Simulation summary

With PET-OMAD-S (machine-learned potential), we obtain for matlockite-type BaFCl a lowest zone-centre optic mode frequency (negative when imaginary) of 77.34 1/cm, an isotropically averaged linear thermal expansion coefficient (TEC) at 300 K of 23.18 ×10⁻⁶ K⁻¹, a basal-plane linear expansion coefficient α⊥ at 300 K of 25.25 ×10⁻⁶ K⁻¹, a CTE ∥ c at 300 K of 19.06 ×10⁻⁶ K⁻¹, a mean Gruneisen parameter ⟨γ⟩ (300 K) of 1.792 and a Cp(300 K) of 73.77 J/(mol K).